Simulation summary

Na2CuH3 (Cmce, No. 64), samarium on the sodium site, at (0, 0.05, 0.15), Wyckoff 8f, μi from equilibrium with the crystal's decomposition phases by r²SCAN with HSE06 band edges => defect formation enthalpy with the Fermi energy at midgap 2.17 eV
CaLa2CoSn (P4/mmm) by r2SCAN => absolute value of eQV_zz/h at the lanthanum nucleus 105 MHz, La NQR frequency ν_NQR (highest line) 22.1 MHz, principal EFG component Vzz at the Co site -8.29 ×10²¹ V/m², quadrupole asymmetry parameter for cobalt 0.00, absolute value of eQV_zz/h at the cobalt nucleus 84.1 MHz, Co NQR frequency ν_NQR (highest line) 18.0 MHz
Ti2Ga3 (Fdd2, No. 43) by r2SCAN => free-carrier plasma energy without interband screening 3.19 eV, lowest of the three principal unscreened plasma energies 2.59 eV, lowest plasmon excitation energy 15.90 eV, absorptance averaged over the solar spectrum in the opaque limit 46 %, visible light transmittance of a 10 nm film 26 %, bandwidth of hyperbolic dispersion 0.00 eV
Ca3(BO3)2 (R-3c), Li on Ca's site by r²SCAN with HSE06 band edges (remark: further charges may be stable) => number of unpaired electrons per defect of charge 0 1, number of unpaired electrons per defect of charge -1 0.00
Mg3As2 (Ia-3, No. 206), lithium on the magnesium site by DD-RSH-CAM (remark: further charges may be stable) => (0/+) charge transition level above the VBM 0.04 eV, (0/+) charge transition level below the CBM 2.28 eV, (−/0) charge transition level above the VBM 0.22 eV, (−/0) charge transition level below the CBM 2.10 eV
Sm3Co2Ge4 (C2/m, No. 12), (100) face by r2SCAN => vacuum work function 2.78 eV
ZnUF6 (C2/m, No. 12) by r²SCAN+U => conduction-band effective mass 8.30 m₀
zinc blende GaAs (F-43m, No. 216), defect pair of silicon on the arsenic site and carbon on the arsenic site by r2SCAN => lowest obtained energy ΔE_min at 5.67 Å defect spacing and charge -2, measured from the closest-pair configuration -0.06 eV
Rb2SiS3 (C2/m, No. 12) by AFQMC on cohesion (with the RPA's size correction) => E_coh (AFQMC) 3.90 eV atom⁻¹, proportion of the cohesion energy arising from correlation effects 35 %
Cu2ZnSiTe3S (Cm, No. 8) by r2SCAN => ΔE_hull 48 meV per atom, cohesive energy of the solid 3.27 eV atom⁻¹, ρ_calc 5.46 g/cm^3, heat of formation with spin-orbit effects included -0.300 eV atom⁻¹
LaVO4 (P4/nbm, No. 125) by r2SCAN => number of electrons in occupied 5d states per La atom 1.0, occupied La 5d band center relative to the valence band maximum -2.98 eV, number of electrons in occupied 4f states per La atom 0.2, occupied La 4f band center relative to the valence band maximum -2.04 eV, number of electrons in occupied 3d states per V atom 2.9, occupied V 3d band center relative to the valence band maximum -3.33 eV
Ag5S2F2 (C2/m, No. 12) by r2SCAN => average interband ε₂ between 800 and 2500 nm 7.6